First-principles data

| Formula | Symmetry | Case | Functional | Remark | Result |
|---|---|---|---|---|---|
| orthorhombic BaP10 | Cmc2_1 | Se_P center, site at 0 0.19 0.58, multiplicity 4, Wyckoff letter a | r2SCAN with HSE06 band edges | - | zero phonon line (hole capture at charge 0) 1.31 eV; relaxation energy (hole capture at charge 0) 0.64 eV; mean phonon energy (hole capture at charge 0) 17 meV; lower bound on the Huang Rhys factor (hole capture at charge 0) 38.8; classical barrier to nonradiative capture (hole capture at charge 0) 0.17 eV; emission peak if radiative (hole capture at charge 0) 0.67 eV |
| tetragonal ordered CuIn0.5Al0.5Se2 | I-4 | Ni_Cu center, site at 0 0 0, multiplicity 2, Wyckoff letter a | r2SCAN with HSE06 band edges | - | zero phonon line (hole capture at charge 0) 0.79 eV; relaxation energy (hole capture at charge 0) 0.10 eV; emission peak if radiative (hole capture at charge 0) 0.69 eV; emission width at 300 K (hole capture at charge 0) 0.17 eV |
| tetragonal ordered Mg0.5Hg0.5Se | P-4m2 | V_Hg center | r2SCAN+rVV10 with HSE06 band edges | further charges may be stable | zero phonon line (electron capture at charge -1) 0.62 eV; relaxation energy (electron capture at charge -1) 0.52 eV; mean phonon energy (electron capture at charge -1) 20 meV; lower bound on the Huang Rhys factor (electron capture at charge -1) 26.0; classical barrier to nonradiative capture (electron capture at charge -1) 0.01 eV |
| HfSiO4 | I41/amd | Ti on Si's site | r2SCAN with HSE06 band edges | further charges may be stable | zero phonon line (hole capture at charge -1) 5.71 eV; relaxation energy (hole capture at charge -1) 0.97 eV; mean phonon energy (hole capture at charge -1) 91 meV; lower bound on the Huang Rhys factor (hole capture at charge -1) 10.6; classical barrier to nonradiative capture (hole capture at charge -1) 5.83 eV; emission peak if radiative (hole capture at charge -1) 4.75 eV |
| beta-gallium oxide | - | Mo_Ga center, Wyckoff site 4i, x = 0.09, y = 0, z = 0.29 | HSE06 hybrid DFT | further charges may be stable | zero phonon line (electron capture at charge +3) 2.49 eV; relaxation energy (electron capture at charge +3) 1.13 eV; mean phonon energy (electron capture at charge +3) 89 meV; lower bound on the Huang Rhys factor (electron capture at charge +3) 12.7; classical barrier to nonradiative capture (electron capture at charge +3) 0.41 eV; emission peak if radiative (electron capture at charge +3) 1.35 eV |
| orthorhombic LaSb3O9 | Cmcm | Ni_Sb center, crystallographic site 8f, atomic coordinates (0, 0.38, 0.59) | r2SCAN with HSE06 band edges | further charges may be stable | zero phonon line (electron capture at charge 0) 2.30 eV; relaxation energy (electron capture at charge 0) 0.92 eV; mean phonon energy (electron capture at charge 0) 55 meV; lower bound on the Huang Rhys factor (electron capture at charge 0) 16.8; classical barrier to nonradiative capture (electron capture at charge 0) 0.51 eV; emission peak if radiative (electron capture at charge 0) 1.38 eV |
| Ba2SrWO6 | C2/m | N on O's site, site 8j at 0.04 0.27 0.32 | r2SCAN with HSE06 band edges | - | zero phonon line (electron capture at charge 0) 2.51 eV; relaxation energy (electron capture at charge 0) 1.65 eV; mean phonon energy (electron capture at charge 0) 45 meV; lower bound on the Huang Rhys factor (electron capture at charge 0) 36.3; classical barrier to nonradiative capture (electron capture at charge 0) 0.11 eV; emission peak if radiative (electron capture at charge 0) 0.86 eV |
| rhombohedral La6MoO12 | R-3 | C_O center, crystallographic site 18f, atomic coordinates (0.04, 0.18, 0.89) | r2SCAN with HSE06 band edges | - | zero phonon line (electron capture at charge +3) 2.25 eV; relaxation energy (electron capture at charge +3) 1.17 eV; mean phonon energy (electron capture at charge +3) 79 meV; lower bound on the Huang Rhys factor (electron capture at charge +3) 14.9; emission peak if radiative (electron capture at charge +3) 1.08 eV |
| chalcopyrite copper gallium telluride | I-42d | Te_Ga center | r2SCAN+rVV10 with HSE06 band edges | - | zero phonon line (hole capture at charge -1) 0.74 eV; relaxation energy (hole capture at charge -1) 0.17 eV; mean phonon energy (hole capture at charge -1) 10 meV; classical barrier to nonradiative capture (hole capture at charge -1) 0.46 eV; emission peak if radiative (hole capture at charge -1) 0.57 eV; emission width at 300 K (hole capture at charge -1) 0.23 eV |
| HgCd3Te4 | P-43m | Hg vacancy | r2SCAN+rVV10 with HSE06 band edges | further charges may be stable | zero phonon line (electron capture at charge -1) 0.78 eV; relaxation energy (electron capture at charge -1) 0.39 eV; mean phonon energy (electron capture at charge -1) 9 meV; lower bound on the Huang Rhys factor (electron capture at charge -1) 41.6; classical barrier to nonradiative capture (electron capture at charge -1) 0.10 eV; emission peak if radiative (electron capture at charge -1) 0.40 eV |
| triclinic AgZn3InS5 | P1 | V_Ag center, site at 0 0 0, multiplicity 1, Wyckoff letter a | r2SCAN with HSE06 band edges | further charges may be stable | zero phonon line (electron capture at charge 0) 2.13 eV; relaxation energy (electron capture at charge 0) 0.87 eV; mean phonon energy (electron capture at charge 0) 16 meV; lower bound on the Huang Rhys factor (electron capture at charge 0) 55.1; classical barrier to nonradiative capture (electron capture at charge 0) 0.46 eV; emission peak if radiative (electron capture at charge 0) 1.27 eV |
| orthorhombic Ca2Al2Sn2O9 | Pbcn | V_Sn center | r2SCAN with HSE06 band edges | - | zero phonon line (electron capture at charge +1) 2.86 eV; relaxation energy (electron capture at charge +1) 1.34 eV; mean phonon energy (electron capture at charge +1) 54 meV; lower bound on the Huang Rhys factor (electron capture at charge +1) 24.7; classical barrier to nonradiative capture (electron capture at charge +1) 0.43 eV; emission peak if radiative (electron capture at charge +1) 1.51 eV |
| tetragonal ordered Mg0.5Cd0.25Zn0.25S | I-42m | V_Mg center | r2SCAN with HSE06 band edges | - | zero phonon line (electron capture at charge -1) 1.54 eV; relaxation energy (electron capture at charge -1) 0.61 eV; mean phonon energy (electron capture at charge -1) 27 meV; lower bound on the Huang Rhys factor (electron capture at charge -1) 22.8; classical barrier to nonradiative capture (electron capture at charge -1) 0.35 eV; emission peak if radiative (electron capture at charge -1) 0.93 eV |
| Y3Au3Sb4 | I-43d | O on Sb's site | r2SCAN with HSE06 band edges | further charges may be stable | zero phonon line (electron capture at charge 0) 0.52 eV; relaxation energy (electron capture at charge 0) 0.07 eV; emission peak if radiative (electron capture at charge 0) 0.44 eV; emission width at 300 K (electron capture at charge 0) 0.15 eV |
| NiAs-type magnesium telluride | - | Cu_Mg center | r2SCAN+rVV10 with HSE06 band edges | further charges may be stable | zero phonon line (electron capture at charge 0) 0.82 eV; relaxation energy (electron capture at charge 0) 0.26 eV; mean phonon energy (electron capture at charge 0) 19 meV; lower bound on the Huang Rhys factor (electron capture at charge 0) 13.8; classical barrier to nonradiative capture (electron capture at charge 0) 0.30 eV; emission peak if radiative (electron capture at charge 0) 0.56 eV |
| wurtzite zinc oxide | - | Cu_i center | DD-RSH-CAM | - | zero phonon line (hole capture at charge +1) 2.73 eV; mean phonon energy (hole capture at charge +1) 37 meV |
| monoclinic AgMoO2(PO4) | P2_1/c | Cd_Ag center, crystallographic site 4e, x/a = 0.37, y/b = 0.7, z/c = 0.86 | r2SCAN with HSE06 band edges | further charges may be stable | zero phonon line (hole capture at charge 0) 2.29 eV; relaxation energy (hole capture at charge 0) 0.65 eV; emission peak if radiative (hole capture at charge 0) 1.64 eV; emission width at 300 K (hole capture at charge 0) 0.60 eV |
| tetragonal ordered Mg0.2Cd0.8S | I-4 | V_S center, Wyckoff position 2c at (0, 0.5, 0.25) | r2SCAN+rVV10 with HSE06 band edges | - | zero phonon line (hole capture at charge +1) 1.71 eV; mean phonon energy (hole capture at charge +1) 13 meV; classical barrier to nonradiative capture (hole capture at charge +1) 0.09 eV |
| orthorhombic Zn2BeO3 | Imm2 | V_Zn center | r2SCAN with HSE06 band edges | - | zero phonon line (electron capture at charge -1) 1.81 eV; relaxation energy (electron capture at charge -1) 1.03 eV; mean phonon energy (electron capture at charge -1) 75 meV; lower bound on the Huang Rhys factor (electron capture at charge -1) 13.8; classical barrier to nonradiative capture (electron capture at charge -1) 0.15 eV; emission peak if radiative (electron capture at charge -1) 0.78 eV |
| rutile germanium dioxide | - | Mn_Ge center | HSE06 hybrid DFT | - | zero phonon line (hole capture at charge -1) 2.53 eV; relaxation energy (hole capture at charge -1) 1.02 eV; mean phonon energy (hole capture at charge -1) 87 meV; lower bound on the Huang Rhys factor (hole capture at charge -1) 11.8; classical barrier to nonradiative capture (hole capture at charge -1) 0.56 eV; emission peak if radiative (hole capture at charge -1) 1.51 eV |
| monoclinic C8H20Cl4N2Pb | P2_1/c | V_H center, crystallographic site 4e, x/a = 0.48, y/b = 0.71, z/c = 0.28 | r2SCAN+rVV10 with HSE06 band edges | further charges may be stable; By its imaginary polar vibration the perfect crystal would distort at 0 K, and these numbers are for the undistorted form | zero phonon line (electron capture at charge +1) 3.21 eV; classical barrier to nonradiative capture (electron capture at charge +1) 0.00 eV |
| Ag3NbSe2S2 | Cmm2 | Se vacancy | r2SCAN+rVV10 with HSE06 band edges | further charges may be stable | zero phonon line (hole capture at charge -1) 2.08 eV; relaxation energy (hole capture at charge -1) 0.18 eV; mean phonon energy (hole capture at charge -1) 29 meV; emission peak if radiative (hole capture at charge -1) 1.90 eV; emission width at 300 K (hole capture at charge -1) 0.24 eV |
| orthorhombic Zn2VN3 | Cmc2_1 | Zn_N center, site at 0 0.35 0.85, multiplicity 4, Wyckoff letter a | r2SCAN with HSE06 band edges | further charges may be stable | zero phonon line (electron capture at charge +3) 1.44 eV; relaxation energy (electron capture at charge +3) 0.27 eV; mean phonon energy (electron capture at charge +3) 69 meV; classical barrier to nonradiative capture (electron capture at charge +3) 1.25 eV; emission peak if radiative (electron capture at charge +3) 1.17 eV; emission width at 300 K (electron capture at charge +3) 0.35 eV |
| orthorhombic YMgAlSe4 | Imma | Li_Mg center | r2SCAN+rVV10 with HSE06 band edges | further charges may be stable | zero phonon line (electron capture at charge 0) 0.99 eV; relaxation energy (electron capture at charge 0) 0.61 eV; mean phonon energy (electron capture at charge 0) 26 meV; lower bound on the Huang Rhys factor (electron capture at charge 0) 23.1; classical barrier to nonradiative capture (electron capture at charge 0) 0.06 eV |